Simulation summary

## NdHo3S6 (P21/m)
r2SCAN results
one-dimensional rms displacement of Nd atoms at 298 K: 0.081 Å
one-dimensional rms displacement of Ho atoms at 298 K: 0.084 Å
one-dimensional rms displacement of S atoms at 298 K: 0.086 Å

## La2CuRhO6 (R-3)
r2SCAN results
one-dimensional rms displacement of La atoms at 298 K: 0.079 Å
one-dimensional rms displacement of Cu atoms at 298 K: 0.065 Å
one-dimensional rms displacement of Rh atoms at 298 K: 0.060 Å
one-dimensional rms displacement of O atoms at 298 K: 0.100 Å

## Sc11Ru4 (Fm-3m)
r2SCAN results
one-dimensional rms displacement of Sc atoms at 298 K: 0.106 Å
one-dimensional rms displacement of Ru atoms at 298 K: 0.103 Å

## Sb2Te2S (R-3m)
r²SCAN+rVV10 results
one-dimensional rms displacement of Sb atoms at 298 K: 0.124 Å
one-dimensional rms displacement of Te atoms at 298 K: 0.112 Å
one-dimensional rms displacement of S atoms at 298 K: 0.135 Å